Sc4Zr5 (space group No. 166) by r2SCAN meta-GGA => cell volume V (hexagonal axes, Z = 3) 645.6 Å³
SrCuTeO6 (space group No. 149) by DFT (PBEsol) => unit cell volume (9 atoms) 121.9 Å³
RhBi2 (space group No. 157) by r2SCAN meta-GGA => unit cell volume (9 atoms) 233.7 Å³
Cs2CuAsCl6 (space group No. 225) by GAM => volume of the conventional unit cell 1140 Å³, number of atoms in the cell 40
Zr2N (space group I41/amd) by HSEsol => cell volume 191.0 Å³, number of formula units Z 4
Sc2NiSb (space group No. 38) by DFT-LDA => conventional cell volume (Z = 2) 151.6 Å³
Ni5Ag2Sn (space group I4/mmm) by SevenNet-0 (machine-learned potential) => unit-cell volume 218.0 Å³, number of atoms in the cell 16
Sc4PdPt3Zn2 (space group No. 8) by DFT (PBEsol) => volume of the unit cell (Z = 2) 352.7 Å³
Pt3Al (space group Pm-3m) by HSE06 hybrid DFT => unit-cell volume (Z = 1) 58.39 Å³
SnSiC2 (space group No. 156) by DFT (PBEsol) => volume of the unit cell (12 atoms) 156.8 Å³
Hf2CN (space group No. 123) by r2SCAN meta-GGA => unit cell volume 48.12 Å³, number of formula units Z 1
green phase Y211 by r²SCAN+D4 => cell volume (Z = 4) 488.9 Å³, volume per atom 13.58 Å³
K4Pd2Te3Se (space group No. 8) by DFT (PBEsol) => unit cell volume (20 atoms) 608.9 Å³
NaHf2N3 (space group No. 164) by DFT (PBEsol) => unit cell volume (6 atoms) 75.11 Å³, volume per atom 12.52 Å³
ScPt2Ag (space group No. 123) by r2SCAN meta-GGA => volume of the conventional unit cell 65.45 Å³, number of atoms in the cell 4
MgGeAs2 (space group I-42d) by MACE-MPA-0 (machine-learned potential) => volume of the conventional unit cell (Z = 4) 410.2 Å³
Mo3As (space group No. 223) by SOGGA => volume of the conventional unit cell (Z = 2) 117.5 Å³
Rb3Sc2Cl9 (space group R-3c) by r²SCAN+rVV10 => volume of the conventional unit cell (hexagonal axes, Z = 6) 2289 Å³
Hf(CO3)2 (hafnium carbonate) (space group No. 205) by r2SCAN meta-GGA => unit cell volume 490.0 Å³, number of atoms in the cell 36
NbRu4Al3 (space group P4/mmm) by DFT (PBEsol) => volume of the unit cell 110.1 Å³, number of atoms in the cell 8
CdHgS2 (space group No. 156) by DFT-LDA => unit cell volume (8 atoms) 193.8 Å³, volume per atom 24.22 Å³
CaGa2Se2S2 (space group No. 66) by r2SCAN meta-GGA => unit cell volume (28 atoms) 670.3 Å³
SrSiTeO6 (space group No. 149) by HSE06 hybrid DFT => cell volume 115.1 Å³, number of atoms in the cell 9
CeIr4B4 (space group No. 86) by r2SCAN meta-GGA => cell volume V (18 atoms) 233.5 Å³